Calculated properties

GGA-PBEsol run on rock-salt NaF (space group Fm-3m), -3% biaxial strain in the (111) plane (remark: doubtful) finished: min. optical phonon freq. at Γ (imag. as negative) = 267.4 cm^-1
GGA-PBEsol run on BaZrF₆ (space group Cmme, no. 67) finished: min. optical phonon freq. at Γ (imag. as negative) = 29.27 cm^-1, orientationally averaged electronic relative permittivity ε_r,∞ = 2.604, zero-frequency electronic refractive index (directional average) = 1.614
PET-OMAD-S (machine-learned potential) run on PtLi₈ (space group I4/mmm, no. 139) finished: min. optical phonon freq. at Γ (imag. as negative) = 126.8 cm^-1
PET-MAD-S 1.6 (machine-learned potential) run on Co2SbAsO2 (space group P21) finished: min. optical phonon freq. at Γ (imag. as negative) = 132.4 cm^-1
r2SCAN meta-GGA run on GaAlN₂ (space group P4/nmm, no. 129), sheared by +1.5% between the [110] and [001] axes finished: min. optical phonon freq. at Γ (imag. as negative) = 168.5 cm^-1, Tr(κ_L)/3 at 300 K = 20.07 W/(m·K), lattice thermal conductivity perpendicular to the c axis at 300 K = 22.38 W/(m·K), c-axis lattice thermal conductivity at 300 K = 15.43 W/(m·K), average lattice thermal conductivity of the isotopically pure crystal at 300 K = 20.18 W/(m·K)
SevenNet-l3i5 (machine-learned potential) run on Zr₃Ag₂PdAl₃ (space group P6̄2m, no. 189) finished: min. optical phonon freq. at Γ (imag. as negative) = 76.71 cm^-1
DFT-LDA run on SiGe (space group P6̄m2, no. 187) finished: min. optical phonon freq. at Γ (imag. as negative) = 61.26 cm^-1
r2SCAN meta-GGA run on Al2BiSbTe4 (space group P2/m), at 1 GPa finished: min. optical phonon freq. at Γ (imag. as negative) = -38.21 cm^-1
GGA-PBEsol run on Si (space group Ia-3) finished: min. optical phonon freq. at Γ (imag. as negative) = 149.4 cm^-1
HSE06 hybrid DFT run on Cu₂InGaS₄ (space group I4̄, no. 82), +0.75% uniaxial deformation along [110] finished: min. optical phonon freq. at Γ (imag. as negative) = 73.99 cm^-1
vdW-DF3-opt1 run on SnSe₂ (space group R3̄m, no. 166), under 1.5 GPa pressure finished: min. optical phonon freq. at Γ (imag. as negative) = 102.2 cm^-1
r2SCAN meta-GGA run on La4Ru4Si3Ge (space group I4mm), at 0.5 GPa finished: min. optical phonon freq. at Γ (imag. as negative) = 84.91 cm^-1
r2SCAN meta-GGA run on K₂BrCl (space group Cmmm, no. 65) finished: min. optical phonon freq. at Γ (imag. as negative) = 14.20 cm^-1, orientationally averaged electronic relative permittivity ε_r,∞ = 1.890, zero-frequency electronic refractive index (directional average) = 1.375
PET-MAD-S 1.6 (machine-learned potential) run on In₅GaAsPSb₄ (space group Cm, no. 8), -0.5% uniaxial deformation along [100] finished: min. optical phonon freq. at Γ (imag. as negative) = 36.88 cm^-1
GGA-PBEsol run on Y₃ScIr₄ (space group P4/mmm, no. 123) finished: min. optical phonon freq. at Γ (imag. as negative) = 53.44 cm^-1
GGA-PBEsol run on γ'-MoC (space group P6₃/mmc, no. 194), under 8 GPa pressure finished: min. optical phonon freq. at Γ (imag. as negative) = 155.5 cm^-1
GGA-PBEsol run on Sc₂RuP (space group Amm2, no. 38) finished: min. optical phonon freq. at Γ (imag. as negative) = 97.43 cm^-1
optB86b-vdW run on TaZnAl2 (space group I-4m2) finished: min. optical phonon freq. at Γ (imag. as negative) = 130.1 cm^-1
r2SCAN meta-GGA run on InGa₂P₂Sb (space group Imm2, no. 44), -1.5% uniaxial deformation along [010] finished: min. optical phonon freq. at Γ (imag. as negative) = 49.43 cm^-1
PET-OMat-S (machine-learned potential) run on V₇Ni (space group Im3̄m, no. 229) finished: min. optical phonon freq. at Γ (imag. as negative) = 143.7 cm^-1
r2SCAN meta-GGA run on C (space group Fd-3m), -1.2% biaxial strain in the (110) plane finished: min. optical phonon freq. at Γ (imag. as negative) = 1332 cm^-1, Tr(κ_L)/3 at 300 K = 2619 W/(m·K), average lattice thermal conductivity of the isotopically pure crystal at 300 K = 3710 W/(m·K); vs experiment: unstrained C (diamond, Fd-3m): thermal conductivity = 2000 W/(m K)
DFT-LDA run on RbMgBi (space group P4/nmm), -2.25% biaxial strain in the (110) plane, other dimensions held finished: min. optical phonon freq. at Γ (imag. as negative) = 52.32 cm^-1
DFT-LDA run on CSe2 (space group Cmce), at 1.5 GPa finished: min. optical phonon freq. at Γ (imag. as negative) = 48.27 cm^-1
Stillinger-Weber (force field) run on HgZn₄Se₂Te₃ (space group R3m, no. 160), -1.2% uniaxial deformation along [112̄0] finished: min. optical phonon freq. at Γ (imag. as negative) = 29.26 cm^-1
rVV10 run on TaNb₃Se₂ (space group P4mm, no. 99), +3% biaxial strain parallel to (001) finished: min. optical phonon freq. at Γ (imag. as negative) = 50.01 cm^-1
GGA-PBEsol run on CaSbNO₂ (space group Ima2, no. 46), at the lattice parameters of SrSbNO₂ finished: min. optical phonon freq. at Γ (imag. as negative) = -158.9 cm^-1
MACE-MPA-0 (machine-learned potential) run on Sc₂CoAl₃ (space group P6₃/mmc, no. 194) finished: min. optical phonon freq. at Γ (imag. as negative) = 72.62 cm^-1
r2SCAN meta-GGA run on MgCd₂WO₆ (space group R3, no. 146), at the lattice parameters of MgZn₂WO₆ finished: min. optical phonon freq. at Γ (imag. as negative) = 57.77 cm^-1
r2SCAN meta-GGA run on Pb₂OSe (space group I4̄2d, no. 122) finished: min. optical phonon freq. at Γ (imag. as negative) = -138.4 cm^-1
GGA-PBEsol run on ZrTaWMo (space group Pm, no. 6) finished: min. optical phonon freq. at Γ (imag. as negative) = 121.9 cm^-1, electron-phonon coupling parameter = 0.712, mean free path of electrons at 300 K = 4.275 nm
HSE06 hybrid DFT run on MoPt2-type WPt₂, +1% biaxial strain parallel to (001) finished: min. optical phonon freq. at Γ (imag. as negative) = 109.3 cm^-1
PET-OMat-S (machine-learned potential) run on Mn5Pt (space group Cmmm) finished: min. optical phonon freq. at Γ (imag. as negative) = 55.26 cm^-1